compound, space group, functional, result
ScCu₂O₄, I4₁/a, MACE-MPA-0 (machine-learned potential), unit cell volume 285.0 Å³; number of atoms in the cell 28
NaAcF₄, P3, r2SCAN, unit cell volume 268.7 Å³; number of formula units Z 3; volume per atom 14.93 Å³
CsLiMgS2, I-4m2, TM, unit cell volume 240.1 Å³; number of formula units Z 2
RbAg₂AuSe₂, C2/m, PBEsol, unit cell volume (Z = 2) 350.5 Å³
Pd6AgAs, C2/m, r2SCAN, unit cell volume 246.1 Å³; number of formula units Z 2
Fe₂Co₃Ga, P6̄2m, r2SCAN, unit cell volume (Z = 1) 69.36 Å³
In2Se5, C2/c, r2SCAN+rVV10, unit cell volume 2326 Å³; number of atoms in the cell 84
WS₂, R3̄m, optB86b-vdW, unit cell volume (hexagonal axes) 159.8 Å³; number of atoms in the cell 9